Simulation summary

Ba8Sb5S (space group I-4)
functional: r2SCAN+rVV10
Fermi-level DOS projected onto Ba 5d orbitals (per eV per Ba atom): 0.25
Fermi-level DOS projected onto Sb 5s orbitals (per eV per Sb atom): 0.006
Fermi-level DOS projected onto Sb 5p orbitals (per eV per Sb atom): 1.38
Fermi-level DOS projected onto S 3p orbitals (per eV per S atom): 0.053

Y$_{4}$NiRh (space group C2/c)
functional: DFT (r2SCAN)
Fermi-level DOS projected onto Y 4d orbitals (per eV per Y atom): 0.98
Fermi-level DOS projected onto Ni 3d orbitals (per eV per Ni atom): 0.26
Fermi-level DOS projected onto Rh 4d orbitals (per eV per Rh atom): 0.26

AgGa$_{2}$Se$_{4}$ (space group P$\bar{4}$2m)
functional: r2SCAN+rVV10
Fermi-level DOS projected onto Ag 4d orbitals (per eV per Ag atom): 0.35
Fermi-level DOS projected onto Ga 4s orbitals (per eV per Ga atom): 0.005
Fermi-level DOS projected onto Ga 4p orbitals (per eV per Ga atom): 0.032
Fermi-level DOS projected onto Se 4p orbitals (per eV per Se atom): 0.71

SmZnGa (space group P6$_{3}$/mmc)
functional: DFT (r2SCAN)
Fermi-level DOS projected onto Sm 5d orbitals (per eV per Sm atom): 0.84
Fermi-level DOS projected onto Zn 3d orbitals (per eV per Zn atom): 0.015
Fermi-level DOS projected onto Ga 4s orbitals (per eV per Ga atom): 0.004
Fermi-level DOS projected onto Ga 4p orbitals (per eV per Ga atom): 0.23

CaSn3 (space group Pm-3m)
functional: DFT (r2SCAN)
Fermi-level DOS projected onto Ca 3d orbitals (per eV per Ca atom): 0.19
Fermi-level DOS projected onto Sn 5s orbitals (per eV per Sn atom): 0.025
Fermi-level DOS projected onto Sn 5p orbitals (per eV per Sn atom): 0.21

HfPd$_{6}$Au$_{2}$ (space group C2/m)
functional: DFT (r2SCAN)
Fermi-level DOS projected onto Hf 5d orbitals (per eV per Hf atom): 0.36
Fermi-level DOS projected onto Pd 4d orbitals (per eV per Pd atom): 0.28
Fermi-level DOS projected onto Au 5d orbitals (per eV per Au atom): 0.078

HfMn$_{3}$Rh$_{4}$ (space group Im$\bar{3}$m)
functional: DFT (r2SCAN)
Fermi-level DOS projected onto Hf 5d orbitals (per eV per Hf atom): 0.26
Fermi-level DOS projected onto Mn 3d orbitals (per eV per Mn atom): 0.38
Fermi-level DOS projected onto Rh 4d orbitals (per eV per Rh atom): 0.44

Tl$_{3}$UNp$_{3}$S$_{8}$ (space group R$\bar{3}$m)
functional: r2SCAN+rVV10
Fermi-level DOS projected onto Tl 6s orbitals (per eV per Tl atom): 0.001
Fermi-level DOS projected onto Tl 6p orbitals (per eV per Tl atom): 0.014
Fermi-level DOS projected onto U 6d orbitals (per eV per U atom): 0.054
Fermi-level DOS projected onto U 5f orbitals (per eV per U atom): 1.86
Fermi-level DOS projected onto Np 6d orbitals (per eV per Np atom): 0.11
Fermi-level DOS projected onto Np 5f orbitals (per eV per Np atom): 0.18